Calculated properties

DFT-r2SCAN predicts that cubic double perovskite Rb₂KBiF₆(110) (2 F termination above Rb₂KBiF₂) has a computed energy gap at the surface of 4.65 eV.
DFT-r2SCAN gives the (0 0 1) surface of CeY<sub>3</sub>S<sub>6</sub> [P2<sub>1</sub>/m, no. 11] (S-terminated, with YS beneath) a computed energy gap at the surface of 0.43 eV.
r²SCAN+U gives the (10-14) surface of MnSiF6 [R-3] (ending in F over F and MnSiF2) a computed energy gap at the surface of 4.71 eV.
r²SCAN+rVV10 gives the (1 1 0) surface of Bi<sub>3</sub>InS<sub>6</sub> [Cmc2<sub>1</sub>, no. 36] (S-terminated, with Bi beneath) a computed energy gap at the surface of 1.58 eV.